First-principles data

Calculations on the GaN(10-10)–NiGa interface with r2SCAN yield a specific interface energy γi of 1.44 J/m^2.

Calculations on YTe on 4H-SiC(000-1) with r2SCAN yield a specific interface energy γi of 1.46 J/m^2.

With r2SCAN, we obtain for the Si(110)–IrGe interface a specific interface energy γi of -0.0705 J/m^2.

Calculations on the GaSb(110)–TaNi3 interface with r2SCAN yield a specific interface energy γi of 0.85 J/m^2.